r2SCAN gives CeRh6Sb [#225] a net magnetic moment of 0.00 μB/formula unit. BEEF-vdW predicts that Ni3Zn [I4/mmm] has a net magnetic moment of 0.94 μB/formula unit. PBEsol gives Mn3Cu2Zn3 [#71] (remark: another spin order may be lower) a net magnetic moment of 8.7 μB/formula unit. PBE gives Mo2CrN3 [#148] (remark: another spin order may be lower) a net magnetic moment of 0.91 μB/formula unit. LDA predicts that K2VBr3F [#71] (remark: not the ground state) has a net magnetic moment of 3.00 μB/formula unit. r2SCAN predicts that Y3Pt4Al7 [Immm] has a net magnetic moment of 0.00 μB/formula unit. r2SCAN gives CsKNi2F6 [#123] a net magnetic moment of 0.00 μB/formula unit. r2SCAN gives uranium borocarbide (UBC) [#63] a net magnetic moment of 0.00 μB/formula unit. HSE06 gives MnFe3Ni2Ge2 [#69] (remark: another spin order may be lower) a net magnetic moment of 13.33 μB/formula unit. r2SCAN predicts that PaMnSi3 [#107] (remark: the magnetic order is undecided) has a net magnetic moment of 0.00 μB/formula unit. HISS gives dibarium ferrite (Ba2Fe2O5) [#123] (remark: not the ground state) a net magnetic moment of 10.00 μB/formula unit. r2SCAN gives GaRuO4 [#119] a net magnetic moment of 0.00 μB/formula unit. rev-vdW-DF2 gives Bi4Sb2Se3 [P-3m1] a net magnetic moment of 0.00 μB/formula unit. LDA predicts that Hf4Fe3Rh [Pmmm] (remark: other calculations of this phase find no net moment) has a net magnetic moment of 0.55 μB/formula unit. r2SCAN gives LiPtGa [P63/mmc] a net magnetic moment of 0.00 μB/formula unit. r2SCAN gives Zr5CdP4Te2 [#164] a net magnetic moment of 0.00 μB/formula unit. r2SCAN gives Cs8Zr4Ti6Si6O35Te [P1] a net magnetic moment of 0.00 μB/formula unit. PBEsol predicts that CuSc4MnSe8 [#160] (remark: another spin order may be lower) has a net magnetic moment of 4.00 μB/formula unit. r2SCAN predicts that half-Heusler MgCuSb [F-43m] has a net magnetic moment of 0.00 μB/formula unit. HSE06 predicts that HfZr2CrC4 [#12] (remark: another spin order may be lower) has a net magnetic moment of 2.02 μB/formula unit. r2SCAN predicts that Ta2V3Co [P63/mmc] has a net magnetic moment of 0.00 μB/formula unit. r2SCAN+rVV10 gives ScRu2Si2 [I4/mmm] a net magnetic moment of 0.00 μB/formula unit. LDA predicts that MnFe [#129] (remark: other calculations of this phase find no net moment) has a net magnetic moment of 2.86 μB/formula unit. HISS predicts that Nd3BaN [Pm-3m] (remark: another spin order may be lower) has a net magnetic moment of 11.56 μB/formula unit. r2SCAN+rVV10 gives CdIn2SnSb4 [#17] a net magnetic moment of 0.00 μB/formula unit. r2SCAN predicts that NaLaZnWO6 [#12] has a net magnetic moment of 0.00 μB/formula unit. r2SCAN predicts that Er3Ru2GaGe2 [Cmcm] (remark: 4f moments left out) has a net magnetic moment of 0.00 μB/formula unit. r2SCAN predicts that Cu2ZnSnSe2S2 [#42] has a net magnetic moment of 0.00 μB/formula unit. PBE predicts that HgIn [#123] has a net magnetic moment of 0.00 μB/formula unit. HSE06 gives Fe6WO12 [#148] a net magnetic moment of 0.00 μB/formula unit. LDA (VWN) predicts that Heusler Co2MnGa [Fm-3m] has a net magnetic moment of 4.06 μB/formula unit. r2SCAN predicts that LaMg6Ge2 [#123] has a net magnetic moment of 0.00 μB/formula unit.